{"formula": "La1.792In0.208O3", "sg": "Ia-3", "case": "randomly mixed alloy", "xc": "HSE", "theoretical SOC-corrected band gap [eV]": 4.51, "theoretical smallest direct gap [eV]": 4.68, "theoretical bandgap bowing coefficient b [eV]": 2.37}
{"formula": "tetragonal Ag4TeO5", "sg": "I4/m", "xc": "r2SCAN + spin-orbit coupling", "remark": "The undoped crystal's own electrons and holes change the coefficient by 10 μV/K or more up to 10¹⁹ per cm³ at 300 K, up to 10²¹ at 600 K and up to 10²¹ at 900 K, and the second set's often at heavier doping and lower temperature too. Those values, of which some even have their sign reversed, hang on the gap, and on giving electrons and holes the same relaxation time. r2SCAN usually makes a gap too narrow. HSE06 gives these bands a gap of 0.86 eV", "σ_a/τ (undoped, 300 K) [×10¹⁸ per Ω m s]": 0.15, "σ_a/τ (undoped, 600 K) [×10¹⁸ per Ω m s]": 1.5, "σ_a/τ (undoped, 900 K) [×10¹⁸ per Ω m s]": 4.2, "undoped electrical conductivity over relaxation time along the c axis at 300 K [×10¹⁸ per Ω m s]": 0.45, "undoped electrical conductivity over relaxation time along the c axis at 600 K [×10¹⁸ per Ω m s]": 3.3, "undoped electrical conductivity over relaxation time along the c axis at 900 K [×10¹⁸ per Ω m s]": 7.3}